First-principles data

formula  space group  method  result
LaBiS  P4/nmm, #129  r²SCAN+rVV10  field gradient Vzz (La) -3.52 ×10²¹ V/m²; field gradient's asymmetry (La) 0.00; quadrupole coupling size (La) 17.5 MHz; highest NQR line (La) 3.76 MHz; field gradient Vzz (Bi) -89.2 ×10²¹ V/m²; field gradient's asymmetry (Bi) 0.00
CaYAlO4 (CALYO)  I4mm, #107  DFT (r2SCAN)  field gradient Vzz (Ca) -3.13 ×10²¹ V/m²; field gradient's asymmetry (Ca) 0.00; quadrupole coupling size (Ca) 3.09 MHz; highest NQR line (Ca) 0.661 MHz; field gradient Vzz (Y) -9.73 ×10²¹ V/m²; field gradient's asymmetry (Y) 0.00
Fr2MgTe2  Ibam  r²SCAN+rVV10  field gradient Vzz (Fr) -7.87 ×10²¹ V/m²; field gradient's asymmetry (Fr) 0.56; field gradient Vzz (Mg) -0.45 ×10²¹ V/m²; field gradient's asymmetry (Mg) 0.36; quadrupole coupling size (Mg) 2.15 MHz; highest NQR line (Mg) 0.628 MHz
Ca2WO5  C2, #5  DFT (r2SCAN)  field gradient Vzz (Ca) 2.69 ×10²¹ V/m²; field gradient's asymmetry (Ca) 0.73; quadrupole coupling size (Ca) 2.66 MHz; highest NQR line (Ca) 0.536 MHz; field gradient Vzz (W) 54.6 ×10²¹ V/m²; field gradient's asymmetry (W) 0.38
La6CoIn2Ga  R-3  DFT (r2SCAN)  field gradient Vzz (La) -9.34 ×10²¹ V/m²; field gradient's asymmetry (La) 0.06; quadrupole coupling size (La) 46.5 MHz; highest NQR line (La) 9.96 MHz; field gradient Vzz (Co) 0.55 ×10²¹ V/m²; field gradient's asymmetry (Co) 0.86
HfPtGe  Pnma, #62  DFT (r2SCAN)  field gradient Vzz (Hf) -8.80 ×10²¹ V/m²; field gradient's asymmetry (Hf) 0.18; quadrupole coupling size (Hf) 717 MHz; highest NQR line (Hf) 153 MHz; field gradient Vzz (Ge) 5.37 ×10²¹ V/m²; field gradient's asymmetry (Ge) 0.10
Pd7Bi2SbAs2  I4/mmm, #139  DFT (r2SCAN)  field gradient Vzz (Bi) -13.4 ×10²¹ V/m²; field gradient's asymmetry (Bi) 0.05; quadrupole coupling size (Bi) 137 MHz; highest NQR line (Bi) 22.8 MHz; field gradient Vzz (Sb) 11.9 ×10²¹ V/m²; field gradient's asymmetry (Sb) 0.01
LaMgZnGa2  I-4m2, #119  DFT (r2SCAN)  field gradient Vzz (Ga) -2.67 ×10²¹ V/m²; field gradient's asymmetry (Ga) 0.15; quadrupole coupling size (Ga) 11.0 MHz; highest NQR line (Ga) 5.54 MHz
CuCrHfS4  Cm, #8  DFT (r2SCAN)  field gradient Vzz (Cu) -3.20 ×10²¹ V/m²; field gradient's asymmetry (Cu) 0.00; quadrupole coupling size (Cu) 17.0 MHz; highest NQR line (Cu) 8.51 MHz; field gradient Vzz (Cr) -1.90 ×10²¹ V/m²; field gradient's asymmetry (Cr) 0.31
La6RhIr2N  R3, #146  DFT (r2SCAN)  field gradient Vzz (Rh) -3.81 ×10²¹ V/m²; field gradient's asymmetry (Rh) 0.00; field gradient Vzz (N) -0.08 ×10²¹ V/m²; field gradient's asymmetry (N) 0.00; quadrupole coupling size (N) 0.039 MHz; highest NQR line (N) 0.029 MHz
K2TcI4Br2  C2/m, #12  r²SCAN+rVV10  field gradient Vzz (K) 0.47 ×10²¹ V/m²; field gradient's asymmetry (K) 0.64; quadrupole coupling size (K) 0.678 MHz; highest NQR line (K) 0.361 MHz; field gradient Vzz (Tc) 2.26 ×10²¹ V/m²; field gradient's asymmetry (Tc) 0.59
NiCu2Zn9  P-1, #2  DFT (r2SCAN)  field gradient Vzz (Cu) -0.99 ×10²¹ V/m²; field gradient's asymmetry (Cu) 0.63; quadrupole coupling size (Cu) 5.26 MHz; highest NQR line (Cu) 2.80 MHz
LuBiRu2O7  Imma, #74  DFT (r2SCAN)  field gradient Vzz (Lu) -34.2 ×10²¹ V/m²; field gradient's asymmetry (Lu) 0.18; quadrupole coupling size (Lu) 2889 MHz; highest NQR line (Lu) 617 MHz; field gradient Vzz (Bi) -9.85 ×10²¹ V/m²; field gradient's asymmetry (Bi) 0.84
HfSnSb  P4/nmm, #129  DFT (r2SCAN)  field gradient Vzz (Hf) -6.37 ×10²¹ V/m²; field gradient's asymmetry (Hf) 0.00; quadrupole coupling size (Hf) 519 MHz; highest NQR line (Hf) 111 MHz; field gradient Vzz (Sn) -19.3 ×10²¹ V/m²; field gradient's asymmetry (Sn) 0.00
Sc2NiCu3  R-3m, #166  DFT (r2SCAN)  field gradient Vzz (Sc) 0.70 ×10²¹ V/m²; field gradient's asymmetry (Sc) 0.00; quadrupole coupling size (Sc) 3.71 MHz; highest NQR line (Sc) 0.796 MHz; field gradient Vzz (Ni) -1.66 ×10²¹ V/m²; field gradient's asymmetry (Ni) 0.00
KTlPb2Cl6  R3, #146  r²SCAN+rVV10  field gradient Vzz (K) 1.07 ×10²¹ V/m²; field gradient's asymmetry (K) 0.00; quadrupole coupling size (K) 1.56 MHz; highest NQR line (K) 0.779 MHz; field gradient Vzz (Tl) 4.10 ×10²¹ V/m²; field gradient's asymmetry (Tl) 0.00
CrAm2SbO7  Imma, #74  r²SCAN+U  field gradient Vzz (Cr) -2.75 ×10²¹ V/m²; field gradient's asymmetry (Cr) 0.85; quadrupole coupling size (Cr) 9.98 MHz; highest NQR line (Cr) 5.56 MHz; field gradient Vzz (Sb) 11.9 ×10²¹ V/m²; field gradient's asymmetry (Sb) 0.30
MgPt3  Cmmm  DFT (r2SCAN)  field gradient Vzz (Mg) 0.70 ×10²¹ V/m²; field gradient's asymmetry (Mg) 0.44; quadrupole coupling size (Mg) 3.35 MHz; highest NQR line (Mg) 0.970 MHz
BaSrMgSe3  Pnma, #62  r²SCAN+rVV10  field gradient Vzz (Ba) -6.14 ×10²¹ V/m²; field gradient's asymmetry (Ba) 0.63; quadrupole coupling size (Ba) 35.0 MHz; highest NQR line (Ba) 18.6 MHz; field gradient Vzz (Sr) -2.05 ×10²¹ V/m²; field gradient's asymmetry (Sr) 0.48
Ca(HF2)F  Cmce, #64  DFT (r2SCAN)  field gradient Vzz (Ca) -3.01 ×10²¹ V/m²; field gradient's asymmetry (Ca) 0.86; quadrupole coupling size (Ca) 2.97 MHz; highest NQR line (Ca) 0.586 MHz; field gradient Vzz (H) 0.88 ×10²¹ V/m²; field gradient's asymmetry (H) 0.11
CaMg3Ga2  C2/m, #12  DFT (r2SCAN)  field gradient Vzz (Ca) 0.95 ×10²¹ V/m²; field gradient's asymmetry (Ca) 0.44; quadrupole coupling size (Ca) 0.937 MHz; highest NQR line (Ca) 0.197 MHz
TiSn7O16  Immm, #71  DFT (r2SCAN)  field gradient Vzz (Ti) -2.48 ×10²¹ V/m²; field gradient's asymmetry (Ti) 0.74; quadrupole coupling size (Ti) 14.8 MHz; highest NQR line (Ti) 2.99 MHz
spinel MgSc2Te4  -  r²SCAN+rVV10  field gradient Vzz (Mg) 0.00 ×10²¹ V/m²; field gradient Vzz (Sc) 0.51 ×10²¹ V/m²; field gradient's asymmetry (Sc) 0.00; quadrupole coupling size (Sc) 2.74 MHz; highest NQR line (Sc) 0.586 MHz; field gradient Vzz (Te) 6.00 ×10²¹ V/m²
Mn2CoPt5  Pbam, #55  DFT (r2SCAN)  field gradient Vzz (Mn) -0.82 ×10²¹ V/m²; field gradient's asymmetry (Mn) 0.34; quadrupole coupling size (Mn) 6.56 MHz; highest NQR line (Mn) 1.93 MHz; field gradient Vzz (Co) 4.75 ×10²¹ V/m²; field gradient's asymmetry (Co) 0.90
FePdPtAg  P4mm  DFT (r2SCAN)  field gradient Vzz (Fe) -0.74 ×10²¹ V/m²; field gradient's asymmetry (Fe) 0.00; field gradient Vzz (Pd) 1.52 ×10²¹ V/m²; field gradient's asymmetry (Pd) 0.00; quadrupole coupling size (Pd) 24.2 MHz; highest NQR line (Pd) 7.27 MHz
ScMgPt5Si2  P4/mmm, #123  DFT (r2SCAN)  field gradient Vzz (Sc) -1.52 ×10²¹ V/m²; field gradient's asymmetry (Sc) 0.00; quadrupole coupling size (Sc) 8.10 MHz; highest NQR line (Sc) 1.73 MHz; field gradient Vzz (Mg) 0.25 ×10²¹ V/m²; field gradient's asymmetry (Mg) 0.00
K3(SeO4)F  I4/mcm  DFT (r2SCAN)  field gradient Vzz (F) 0.68 ×10²¹ V/m²; field gradient's asymmetry (F) 0.00
BaNi2(AsO4)2  R-3, #148  r²SCAN+U  field gradient Vzz (Ba) 11.4 ×10²¹ V/m²; field gradient's asymmetry (Ba) 0.00; quadrupole coupling size (Ba) 64.8 MHz; highest NQR line (Ba) 32.4 MHz; field gradient Vzz (Ni) -0.137 ×10²¹ V/m²; field gradient's asymmetry (Ni) 0.02
KNaLaTaO5  P4/nmm, #129  DFT (r2SCAN)  field gradient Vzz (Ta) 24.0 ×10²¹ V/m²; field gradient's asymmetry (Ta) 0.00; quadrupole coupling size (Ta) 1837 MHz; highest NQR line (Ta) 394 MHz
Pt3B2  R-3c, #167  DFT (r2SCAN)  field gradient Vzz (B) 1.17 ×10²¹ V/m²; field gradient's asymmetry (B) 0.00; quadrupole coupling size (B) 1.15 MHz; highest NQR line (B) 0.574 MHz
CaTcIrSi2  I-4m2, #119  DFT (r2SCAN)  field gradient Vzz (Ca) -3.47 ×10²¹ V/m²; field gradient's asymmetry (Ca) 0.00; quadrupole coupling size (Ca) 3.42 MHz; highest NQR line (Ca) 0.733 MHz; field gradient Vzz (Tc) 10.1 ×10²¹ V/m²; field gradient's asymmetry (Tc) 0.00
Rb2LiBiCl6  Fm-3m, #225  r²SCAN+rVV10  field gradient Vzz (Rb) 0.00 ×10²¹ V/m²; field gradient Vzz (Li) 0.00 ×10²¹ V/m²; field gradient Vzz (Bi) 0.00 ×10²¹ V/m²; field gradient Vzz (Cl) 9.18 ×10²¹ V/m²; field gradient's asymmetry (Cl) 0.00; quadrupole coupling size (Cl) 18.1 MHz